Simulation summary

Formula & Symmetry & Case & Method & Electronic density of states near the Fermi level (within about 0.2 eV) [states/eV per atom] & Isotropically averaged Drude plasma energy [eV] & Direction-averaged resistivity scaling figure of merit (ρ$_{0λ}$) [10⁻¹⁶ Ω m²] \\
\hline
AlCu$_{2}$Mg$_{2}$ & Immm & on the lattice of Mg2Pd2Al & DFT-r2SCAN & 0.280 & 6.724 & 11.53 \\